Computed values

## CoPd5 in P-62m, spins 120° spiral
LDA results
density of states within about 0.4 eV of the Fermi level: 1.569 states/eV per atom
largest spin moment on one atom: 2.202 μB
energy relative to the parallel start: 88.49 meV per Co atom

## ZrIrCoZn in F-43m
PBEsol results
density of states within about 0.4 eV of the Fermi level: 0.414 states/eV per atom

## SrPd2InSi in P4/nmm, neutral Pd interstitial, 30-atom cell
r2SCAN+D3(BJ) results
density of states within about 0.4 eV of the Fermi level: 0.472 states/eV per atom

## B2 RuGa in Pm-3m
LDA results
density of states within about 0.4 eV of the Fermi level: 0.804 states/eV per atom

## Ni9AlSn2 intermetallic in P4/mmm, on the lattice of Pt9AlSn2
r2SCAN results
density of states within about 0.4 eV of the Fermi level: 0.858 states/eV per atom
spin polarisation near the Fermi level: -40.89 %
largest spin moment on one atom: 0.686 μB

## MgLaCuGa intermetallic in F-43m, neutral gallium vacancy (V_Ga), 32-atom cell
r2SCAN results
density of states within about 0.4 eV of the Fermi level: 0.444 states/eV per atom

## Sc3Ru2Fe in P4/mmm
HISS results
density of states within about 0.4 eV of the Fermi level: 0.331 states/eV per atom
spin polarisation near the Fermi level: -1.06 %
largest spin moment on one atom: 2.993 μB

## TaTeS3 in Ama2
HSE12 results
density of states within about 0.4 eV of the Fermi level: 0.166 states/eV per atom

## silver bismuth selenide (Ag3BiSe4) in Pc
vdW-DF3-opt2 results
density of states within about 0.4 eV of the Fermi level: 0.606 states/eV per atom

## Ti2Re2S7Se in P3m1, at 2 GPa
r2SCAN+rVV10 results
density of states within about 0.4 eV of the Fermi level: 0.532 states/eV per atom
spin polarisation near the Fermi level: 23.56 %
largest spin moment on one atom: 0.696 μB

## titanium cobalt nickel silicide (TiCo2NiSi2) in P2_1/m
LDA results
density of states within about 0.4 eV of the Fermi level: 0.685 states/eV per atom

## calcium platinum germanide (CaPt4Ge2) in P4_2/mnm, neutral interstitial hydrogen (H_i), 28-atom cell
rev-vdW-DF2 results
density of states within about 0.4 eV of the Fermi level: 0.406 states/eV per atom